Calculated properties

r2SCAN+U gives rutile-type MnF₂ a unit cell volume (Z = 2) of 79.26 Å³.

PET-OMAD-S (machine-learned potential) predicts that Al₂NP in P3m1, trigonal has a unit cell volume of 59.89 Å³ and a number of atoms in the cell of 4.

r²SCAN predicts that KCaRh₄As₄ in Cmmm, orthorhombic has a unit cell volume (Z = 2) of 394.2 Å³ and a volume per atom of 19.71 Å³.

r²SCAN predicts that MnNiCuGa in F4̄3m, cubic has a unit cell volume (Z = 4) of 198.7 Å³ and a volume per atom of 12.42 Å³.

r²SCAN gives Ca₄SnTe₅ in I4/mmm, tetragonal a unit cell volume of 651.2 Å³, a number of formula units Z of 2 and a volume per atom of 32.56 Å³.

r2SCAN+rVV10 predicts that SrAl₂Si₂ in P3̄m1, trigonal has a unit cell volume of 112.3 Å³, a number of formula units Z of 1 and a volume per atom of 22.46 Å³.

r2SCAN+rVV10 predicts that GdNiCuZnGa2 in Cmcm has a unit cell volume (24 atoms) of 384.0 Å³.

PBEsol predicts that Ga₂ScInN₄ in P4mm, tetragonal has a unit cell volume (8 atoms) of 86.38 Å³.

SevenNet-0 (machine-learned potential) predicts that Li₂Ag₄O₃ in P3̄m1, trigonal has a unit cell volume of 127.0 Å³ and a number of atoms in the cell of 9.

r²SCAN gives SrMg9Al3 in C2/m a unit cell volume of 584.5 Å³ and a number of atoms in the cell of 26.

MS-B86bl gives Na₂HfF₆ in P3̄1m, trigonal a unit cell volume of 132.6 Å³ and a number of formula units Z of 1.

HSE06 predicts that CaNb2Ru3 in P4/mmm has a unit cell volume of 102.8 Å³ and a number of atoms in the cell of 6.

r²SCAN predicts that NiAs-type BaO in P63/mmc has a unit cell volume (4 atoms) of 82.16 Å³.

r²SCAN gives CaAl₂B₂O₇ in R3̄c, rhombohedral a unit cell volume (hexagonal axes) of 942.4 Å³, a number of formula units Z of 6 and a volume per atom of 13.09 Å³.

PBEsol predicts that Zr4Ir3RhPt4Zn4 in P-43m has a unit cell volume of 252.9 Å³ and a number of atoms in the cell of 16.

GFN1-xTB (tight binding) predicts that In₂GaAlN₄ in P3m1, trigonal has a unit cell volume of 119.3 Å³ and a number of formula units Z of 1.

PBEsol predicts that FeMnNi₃ in Cmcm, orthorhombic (remark: doubtful: the run may have ended in a false, metastable or unconverged electronic or spin state) has a unit cell volume of 221.6 Å³, a number of formula units Z of 4 and a volume per atom of 11.08 Å³.

r2SCAN+U gives ZnMn2O4 in I41/amd a unit cell volume of 303.2 Å³, a number of formula units Z of 4 and a volume per atom of 10.83 Å³.

MACE-MPA-0 (machine-learned potential) predicts that RbCN in Pmmn has a unit cell volume (6 atoms) of 156.6 Å³ and a volume per atom of 26.11 Å³.

EAM (force field) predicts that Co₃Pt₄Cu₅ in P3m1, trigonal has a unit cell volume (Z = 1) of 153.0 Å³.

r2SCAN+rVV10 predicts that CoAsP₂ in Immm, orthorhombic has a unit cell volume of 483.8 Å³, a number of formula units Z of 8 and a volume per atom of 15.12 Å³.

r²SCAN predicts that OsB in I4₁md, tetragonal has a unit cell volume (Z = 4) of 82.96 Å³ and a volume per atom of 10.37 Å³.

r²SCAN predicts that TiTa₄S₈ in P6₃/mmc, hexagonal has a unit cell volume (26 atoms) of 476.3 Å³.

PBEsol predicts that W2Co3 in Fdd2 has a unit cell volume (Z = 8) of 487.9 Å³ and a volume per atom of 12.20 Å³.

MACE-MPA-0 (machine-learned potential) gives inverse Heusler Mn₂CoSi a unit cell volume (Z = 4) of 173.5 Å³.

PET-MAD-S 1.6 (machine-learned potential) gives SiC2N4 in Pn-3m a unit cell volume of 291.4 Å³ and a number of atoms in the cell of 14.

BLYP predicts that Mg₂PdAg in Fm3̄m, cubic has a unit cell volume (16 atoms) of 286.0 Å³ and a volume per atom of 17.88 Å³.

r2SCAN+D4 gives AlICl2 in C2/m a unit cell volume of 553.6 Å³ and a number of formula units Z of 4.

SevenNet-l3i5 (machine-learned potential) predicts that LaAlGe in I4₁md, tetragonal has a unit cell volume (12 atoms) of 284.0 Å³.

r2SCAN0 gives Hf₇Sn₈VF₄₈ in I4/mmm, tetragonal a unit cell volume of 2647 Å³ and a number of formula units Z of 2.

r²SCAN predicts that Ca4IrSb in C2/c has a unit cell volume (Z = 4) of 719.5 Å³ and a volume per atom of 29.98 Å³.

Stillinger-Weber (force field) predicts that Zn₃CdS₄ in P4̄3m, cubic has a unit cell volume of 168.6 Å³ and a number of formula units Z of 1.